Computed values

When Si(BF4)2F2 (I-4m2) is calculated with the RPA on the rivals' mixture (on r2SCAN's orbitals), the energy above the rivals' mixture by the RPA is 120 meV per atom.